Calculated properties

crystal & symmetry & system & method & result \\
\hline
CoCu$_2$F$_8$ & P$\bar{1}$, no. 2 & - & DFT-HSE06 & largest sphere-integrated Co moment magnitude 3.16 μB; largest sphere-integrated Cu moment magnitude 1.06 μB; largest sphere-integrated F moment magnitude 0.19 μB \\
Al$_2$FeMn & I4/mmm, no. 139 & double counting: fixed, bands: r2scan, kelvin: 600 & r2SCAN+DMFT at 600 K with a fixed double counting, paramagnetic & band gap of the paramagnetic state from DMFT 0.0 eV; largest dynamically screened local magnetic moment along a single axis in the paramagnetic phase (DMFT) 1.91 μB; largest instantaneous local magnetic moment along one axis from DMFT 2.45 μB \\
AgMg(110) on YF3(010) (β-YF3 structure) & - & - & r2SCAN+rVV10 with HSE06 band edges & electron injection barrier 2.87 eV \\
AcBa$_2$O$_6$U & P2$_1$/c, no. 14 & - & r2SCAN+U & average volume per atom 18.2 Å3/atom \\
Ca$_7$Mn$_5$O$_{22}$SrTi$_3$ & P1, no. 1 & - & r2SCAN+U shifted to the HSE06 gap & calculated optical absorption onset relative to E$_g$ 0.32 eV; photon energy at which the direct absorption coefficient reaches 10 μm⁻¹ 2.77 eV; absorption coefficient at 589 nm from direct transitions 4.3 per μm; ideal PCE at 0.5 μm absorber thickness (direct transitions only) 20.8 % \\
Ca$_3$Ge & Cmcm, no. 63 & - & DFT-r2SCAN & Ge quadrupolar asymmetry parameter η$_Q$ 1 \\
Al$_2$Si$_3$Zr$_5$ & R$\bar{3}$m, no. 166 & - & DFT-r2SCAN & ΔE$_f$ -0.47 eV atom⁻¹ \\
Cu$_2$Hf & P6/mmm, no. 191 & - & DFT-r2SCAN & Fermi-level density of states g(E$_F$) in the presence of SOC 0.43 per eV per atom; cohesion energy calculated with SO coupling 4.74 eV atom⁻¹ \\
Fd-3m TiW(111) [bcc (111)] on P-3m1 MgI2(01-11) & - & - & r2SCAN+rVV10 & shortest distance across the interface 2.74 Å; interfacial dipole -0.68 eV \\
Bi$_2$Cd$_4$O & I4/mmm, no. 139 & - & DFT-HSE06 & calculated band gap 0.00 eV \\
Nb6VSn & Pm-3 & - & DFT-r2SCAN & principal component of the electric field gradient at the niobium site 11.9 ×10²¹ V/m²; Nb quadrupolar asymmetry parameter η$_Q$ 0.90; magnitude of the Nb quadrupole coupling constant 91.9 MHz; maximum niobium nuclear quadrupole resonance (NQR) frequency 14.2 MHz; principal component of the electric field gradient at the vanadium site 0.00 ×10²¹ V/m²; principal component of the electric field gradient at the tin site 0.00 ×10²¹ V/m² \\
KTl2AsBr6 & R-3 & - & r2SCAN+rVV10 & hole effective mass in the ab plane 6.2 m0; c-axis hole effective mass 2.3 m0 \\